{"compound": "Zn2SnGeAs4", "space_group": "I-4", "method": "r²SCAN+SOC", "spin-orbit split-off energy [eV]": 0.31, "valence-band spin-splitting energy [meV]": 0.00, "energy separation of the spin-split conduction bands [meV]": 0.00, "spin-splitting parameter α of the conduction band [eV Å]": 0.11}
{"compound": "LaLi2NaAs2", "space_group": "P-3m1", "method": "r²SCAN+SOC", "spin-orbit split-off energy [eV]": 0.26, "valence-band spin-splitting energy [meV]": 0.00, "coefficient α of the SOC-induced valence-band spin splitting [eV Å]": 0.00, "energy separation of the spin-split conduction bands [meV]": 0.00, "spin-splitting parameter α of the conduction band [eV Å]": 0.00}
{"compound": "CuGaTeSe", "space_group": "Cc", "method": "r²SCAN+SOC", "spin-orbit split-off energy [eV]": 0.34, "valence-band spin-splitting energy [meV]": 8, "coefficient α of the SOC-induced valence-band spin splitting [eV Å]": 0.59, "energy separation of the spin-split conduction bands [meV]": 9, "spin-splitting parameter α of the conduction band [eV Å]": 0.73}
{"compound": "ZnInAlSe4", "space_group": "I-4", "method": "r²SCAN+SOC", "spin-orbit split-off energy [eV]": 0.37, "valence-band spin-splitting energy [meV]": 0.00, "energy separation of the spin-split conduction bands [meV]": 0.00, "spin-splitting parameter α of the conduction band [eV Å]": 0.07}